| crystal | symmetry | functional | result |
|---|---|---|---|
| Ag<sub>2</sub>Cu | P6<sub>3</sub>/mmc | PET-OMAD-S (machine-learned potential) | volume of the unit cell 90.04 Å³; number of atoms in the cell 6 |
| Ge<sub>2</sub>BiGaTe<sub>5</sub> | P3m1 | rev-vdW-DF2 | volume of the conventional unit cell 259.7 Å³; number of formula units Z 1 |
| Ga<sub>4</sub>AlPAs<sub>4</sub> | I-4m2 | GGA-PBEsol | unit cell volume 443.8 Å³; number of formula units Z 2 |
| PtAu<sub>2</sub>Sn<sub>6</sub> | P-31m | r²SCAN | cell volume 227.2 Å³; number of atoms in the cell 9; volume per atom 25.24 Å³ |
| Ruddlesden-Popper Ba2PbO4 | I4/mmm | DFT-LDA | volume of the unit cell 242.3 Å³; number of atoms in the cell 14 |
| Cs<sub>2</sub>MnSe<sub>3</sub> | Cmcm | r²SCAN+rVV10 | volume of the unit cell 794.6 Å³; number of formula units Z 4; volume per atom 33.11 Å³ |
| Rb<sub>4</sub>Ag<sub>33</sub> | P-3 | r²SCAN+rVV10 | unit cell volume 907.2 Å³; number of atoms in the cell 37 |
| NaAl<sub>2</sub>TaO<sub>6</sub> | R-3 | GGA-PBEsol | volume of the conventional unit cell (hexagonal axes, Z = 3) 329.9 Å³; volume per atom 11.00 Å³ |
| MgFe2Br8 | C2/m | r²SCAN+U+rVV10 | cell volume V (Z = 2) 667.3 Å³ |
| K3Ag2NpCl9 | P-3m1 | r²SCAN+U | conventional cell volume (Z = 1) 454.9 Å³ |
| orthorhombic perovskite NaSbO<sub>3</sub> | - | r²SCAN | unit cell volume 226.0 Å³; number of formula units Z 4; volume per atom 11.30 Å³ |
| TaNiGe | Pnma | r²SCAN+rVV10 | unit cell volume (Z = 4) 166.3 Å³; volume per atom 13.85 Å³ |
| SiSn | P63mc | GGA-PBEsol | unit cell volume 323.1 Å³; number of formula units Z 6 |
| InSbTe<sub>3</sub> | Cm | r²SCAN+D3(BJ) | unit-cell volume (Z = 2) 322.7 Å³ |
| Ni<sub>2</sub>AuIn<sub>4</sub> | R-3m | r²SCAN | unit cell volume (hexagonal axes) 413.6 Å³; number of formula units Z 3 |
| YC<sub>2</sub> | C2/c | GGA-PBEsol | unit cell volume 162.9 Å³; number of formula units Z 4 |